DFT results

[r²SCAN+U] hexagonal KCoCl3 (space group P63/mmc): energy offset ΔE to the next same-spin valence band = 0.00 eV
[HSE06 + spin-orbit coupling] rhombohedral SiP (space group R-3m), mobile electrons: thermoelectric power at 900 K and a carrier density of 1e+18 cm⁻³ = -696 uV/K, thermoelectric power at 900 K and a carrier density of 1e+19 cm⁻³ = -525 uV/K, thermoelectric power at 900 K and a carrier density of 1e+20 cm⁻³ = -330 uV/K, thermoelectric power at 900 K and a carrier density of 1e+21 cm⁻³ = -153 uV/K
[r²SCAN+rVV10] monoclinic CaGe3S4 (space group Pm): hole effective mass along [010] = 0.33 m0, mh at 11° to the (100) plane normal = 0.53 m0, hole mass 11° off the c-axis = 1.6 m0
[r²SCAN+rVV10] tetragonal Cs2CdCl2F2 (space group I4/mmm): conduction-band effective mass = 0.49 m0
[r2SCAN] ScB4 (space group P4/mbm), neutral B vacancy, site 4e at 0 0 0.2, B-rich: unrelaxed defect formation energy = 2.73 eV, total moment difference (final − initial) = 0.0 μ_B
[r2SCAN] orthorhombic Ir2ZrGe (space group Cmcm): Ge quadrupolar coupling constant CQ (absolute value) = 15.2 MHz, highest NQR transition frequency for Ge = 2.48 MHz
[r²SCAN with HSE06 band edges] tetragonal InGaN2 (space group I-42d), nitrogen-on-indium antisite defect, assuming phase equilibrium with the bulk decomposition products: ΔEf(q = +2) with the Fermi energy at the VBM = 4.92 eV, ΔEf(q = +1) with the Fermi energy at the VBM = 5.45 eV
[r2SCAN] Ti2Ni3Zn2 (space group R-3m): CIELAB lightness = 75, a* value = 1, CIELAB b* (+ yellow, − blue) = -1, CIELAB chroma C* = 1
[r2SCAN] monoclinic ScHf5N3 (space group C2/m): modulus of rigidity (G) = 95.0 GPa, tensile modulus = 244 GPa, Poisson's ratio = 0.29, mass density = 11.8 g/cm^3, bulk modulus = 190 GPa, universal anisotropy index A^U = 2.4
[PBEsol] tetragonal BaRh2B2 (space group I4/mmm): phonon-limited basal-plane resistivity at 300 K = 19.62 μΩ·cm, phonon contribution to the c-axis resistivity at 300 K = 38.20 μΩ·cm, λ = 0.239, conduction-electron mean free path at 300 K = 12.65 nm
[r²SCAN+U] triclinic Mn6Fe2W3O18 (space group P1): magnetic moment = 0.7 μB/atom
[r2SCAN] KTlHfF6 (space group P-31c): me* (∥ ab) = 1.5 m0, c-axis electron effective mass = 0.49 m0
[r²SCAN+rVV10] orthorhombic Te3Se (space group Cmmm): σ_abs/V for a small spherical nanoparticle in water at λ = 400–700 nm = 2.4 μm²/μm³, σ_abs/V for a small spherical nanoparticle in water at λ = 700–1350 nm = 0.35 μm²/μm³
[HSE06] 4H-SiC, interstitial iron: zero-phonon line (ZPL) for hole capture at q = 0 = 2.08 eV, dFC (hole capture, initial charge state 0) = 0.70 eV, PL FWHM (300 K, hole capture, initial charge 0) = 0.53 eV
[r²SCAN with HSE06 band edges] tetragonal KBi4F13 (space group I-4), potassium vacancy defect, under the most favorable growth conditions for the defect (remark: further charges may be stable): E_form (EF at midgap) = -1.02 eV
[LDA] trigonal Sn2Sb2Te5 (space group P-3m1): lowest zone-centre optic mode frequency (negative when imaginary) = 32.09 1/cm
[r2SCAN] monoclinic HgNb2O6 (space group C2/m): formation energy = -2.3 eV atom⁻¹
[LDA] Ca2AuO2Cl (space group R-3m), -1% biaxial strain in the (0001) plane (remark: doubtful): hole effective mass (harmonic mean over directions) = 6.691 m0
[r2SCAN] Ba2SnRuO6 (space group Fm-3m): mean-field critical temperature = 36 K, bandwidth of the spin-wave dispersion = 29 meV, maximum magnon velocity = 15 km s⁻¹
[r²SCAN+rVV10] Pd (001)–Si-terminated La2SiO5 (010) interface: interfacial distance = 1.84 Å
[r2SCAN] monoclinic Au6ZnGa2 (space group C2/m): reflectivity at 450 nm = 71 %, reflectivity at 550 nm = 77 %, reflectivity at 633 nm = 80 %, reflectivity at 650 nm = 80 %
[r²SCAN+rVV10 shifted to the HSE06 gap] C8H10Cl3PTi (space group P-1): refractive index at 589 nm at 51° to the c axis = 1.93, refractive index at 589 nm at 39° to the c axis = 1.98, refractive index at 589 nm for light polarized at 33° to a = 2.03
[r²SCAN+rVV10] BaSrZn2Bi4 (space group I4mm): closest Zn–Bi contact distance = 2.83 Å, nearest-neighbour Bi–Bi distance = 3.23 Å, closest Sr–Bi contact distance = 3.46 Å, closest Ba–Bi contact distance = 3.54 Å
[r²SCAN+rVV10] trigonal MgGaBi (space group P3m1): mass density = 6.68 g/cm^3, decomposition energy ΔEd (compound minus competing phases) = 204 meV atom⁻¹, cohesive energy (E_coh) = 2.43 eV atom⁻¹, D(EF) = 0.32 per eV per atom
[HSE12] rhombohedral Nb2GaP (space group R-3m): lowest zone-centre optic mode frequency (negative when imaginary) = 167.6 1/cm
[r2SCAN] orthorhombic Ti2VB2 (space group Immm): ε1 at 633 nm = 4.7, absorptive part ε2 of the complex permittivity for 633 nm light = 20
[r²SCAN+U+rVV10] cubic Cs2HgMnCl6 (space group Fm-3m): energy offset ΔE to the next same-spin valence band = 0.65 eV
[r2SCAN] tetragonal MnPt (space group P4/mmm), (110)-oriented surface: specific surface energy = 2.1 J/m^2
[r2SCAN] tetragonal Nb3VMn4 (space group P4/mmm): interband imaginary permittivity ε″ at 0.5 eV = 55, interband imaginary permittivity ε″ at 0.75 eV = 39, interband imaginary permittivity ε″ at 1 eV = 35, interband imaginary permittivity ε″ at 1.25 eV = 33, interband imaginary permittivity ε″ at 1.5 eV = 35, interband imaginary permittivity ε″ at 2 eV = 32
[r2SCAN] CuMgF5 (space group C2/c), neutral F vacancy, site 8f at 0.02 0.31 0.97, F-rich: unrelaxed defect formation energy = 2.93 eV, total moment difference (final − initial) = 0.9 μ_B
[r2SCAN] tetragonal AgSiBO4 (space group I-4), 600 K: κL along a in a single 100 nm grain = 3.7 W/m·K, b-axis lattice thermal conductivity of a single 100 nm grain = 3.7 W/m·K, intragrain lattice thermal conductivity along c for a grain size of 100 nm = 3.1 W/m·K
[r2SCAN] antifluorite Ir2P: 11 component of the elastic stiffness tensor in Voigt notation = 638 GPa, 12 component of the elastic stiffness tensor in Voigt notation = 136 GPa, 44 component of the elastic stiffness tensor in Voigt notation = 51.4 GPa